DFT results

## tetragonal CaNiGa3 in I4mm
r2SCAN meta-GGA results
imaginary part of the dielectric constant due to interband transitions at 3 eV: 15
imaginary part of the dielectric constant due to interband transitions at 5 eV: 7.1

## orthorhombic Pd3Zn2Al in Cmmm
r2SCAN meta-GGA results
imaginary part of the dielectric constant due to interband transitions at 3 eV: 6.2
imaginary part of the dielectric constant due to interband transitions at 5 eV: 7.3